Calculated properties

compound  symmetry  method  remark  result
Ge3 Si1  P-4m2, No. 115  LDA  -  volume of the conventional unit cell 84.77 Å³; number of formula units Z 1; volume per atom 21.19 Å³
Al1 As1 Bi3 Ga2 In1  Cm, No. 8  MACE-MPA-0 (machine-learned potential)  -  volume of the conventional unit cell (16 atoms) 509.9 Å³
NaLiPbGeCl6  R3  GAM  -  volume of the conventional unit cell (hexagonal axes, 30 atoms) 867.5 Å³
Ge1 Hf2 O8 Zr1  Amm2, No. 38  PBEsol  -  volume of the conventional unit cell 258.7 Å³; number of atoms in the cell 24
RuMoN2  R-3m  SevenNet-0 (machine-learned potential)  -  volume of the conventional unit cell (hexagonal axes) 122.2 Å³; number of formula units Z 3; volume per atom 10.18 Å³
Co2 Nb2 O7  C2/c, No. 15  PBE+U  -  volume of the conventional unit cell (44 atoms) 677.2 Å³
Cd1 F6 Ga1  R-3, No. 148  r2SCAN  doubtful  volume of the conventional unit cell (hexagonal axes, 24 atoms) 314.1 Å³
Cu3 Hg1 Mg1 S5  R3m, No. 160  PET-OMat-S (machine-learned potential)  -  volume of the conventional unit cell (hexagonal axes, 30 atoms) 606.7 Å³
NaCl-type ThN  -  r2SCAN0  -  volume of the conventional unit cell 136.6 Å³; number of atoms in the cell 8
NbWS4  P-6m2  GFN1-xTB (tight binding)  -  volume of the conventional unit cell 100.7 Å³; number of atoms in the cell 6
Pb2HgSnTe4  P4mm  LDA  -  volume of the conventional unit cell (8 atoms) 242.2 Å³
As2 La1 Mg2  P-3m1, No. 164  OFR2  -  volume of the conventional unit cell 117.3 Å³; number of atoms in the cell 5; volume per atom 23.47 Å³
PtSiGe  Pmn21  vdW-DF3-opt2  -  volume of the conventional unit cell (Z = 2) 101.6 Å³; volume per atom 16.94 Å³
Hf1 Ru2 Ti1  P4/mmm, No. 123  r2SCAN  -  volume of the conventional unit cell 125.2 Å³; number of formula units Z 2
N6 Sc1 Ta3  Pmc21, No. 26  r2SCAN  -  volume of the conventional unit cell (Z = 2) 203.6 Å³
ZrTiO4  P21  r2SCAN  -  volume of the conventional unit cell 128.7 Å³; number of atoms in the cell 12
Hf1 O4 Zr1  P21212, No. 18  r2SCAN  -  volume of the conventional unit cell 147.6 Å³; number of atoms in the cell 12; volume per atom 12.30 Å³
B1 H5 Li3 P1  P1, No. 1  r2SCAN+rVV10  -  volume of the conventional unit cell 103.9 Å³; number of atoms in the cell 10
Hf1 P2  Pnma, No. 62  r2SCAN  -  volume of the conventional unit cell (Z = 4) 196.8 Å³; volume per atom 16.40 Å³
Nb3 S8 Ta1  Imm2, No. 44  r2SCAN+D3(BJ)  -  volume of the conventional unit cell 459.6 Å³; number of formula units Z 2
Hf1 O9 Sr3 Ti2  P-3m1, No. 164  SevenNet-l3i5 (machine-learned potential)  -  volume of the conventional unit cell (15 atoms) 193.4 Å³
In2 Sb3  P-3m1, No. 164  PBE  -  volume of the conventional unit cell (Z = 1) 154.1 Å³; volume per atom 30.82 Å³
In1 Sc8 Zn1 Zr2  I4/mmm, No. 139  MACE-MPA-0 (machine-learned potential)  -  volume of the conventional unit cell 560.9 Å³; number of formula units Z 2
ZrRhGa  P-62m  HISS  -  volume of the conventional unit cell 148.7 Å³; number of formula units Z 3
Li5PbSn  R3m  r2SCAN  -  volume of the conventional unit cell (hexagonal axes) 390.0 Å³; number of atoms in the cell 21; volume per atom 18.57 Å³
As1 Cu14 Pd1  Amm2, No. 38  r2SCAN  -  volume of the conventional unit cell (32 atoms) 384.0 Å³; volume per atom 12.00 Å³
Li2 Na2 O4 Sn1  C2/m, No. 12  SevenNet-0 (machine-learned potential)  -  volume of the conventional unit cell (18 atoms) 223.5 Å³
C5 Hf3 Ta5  Cm, No. 8  PBEsol  -  volume of the conventional unit cell (Z = 2) 350.8 Å³
LuScCu2O2Se2  P4mm  PBEsol  -  volume of the conventional unit cell 119.0 Å³; number of atoms in the cell 8
Mg2 Se3 Te1 Zn2  Cm, No. 8  PBEsol  -  volume of the conventional unit cell (16 atoms) 410.8 Å³
Mg3ZnS4  Cmmm  PBEsol+D3  -  volume of the conventional unit cell 267.7 Å³; number of formula units Z 2
As1 Pt1 Sb1  Pnma, No. 62  r2SCAN  -  volume of the conventional unit cell (12 atoms) 264.7 Å³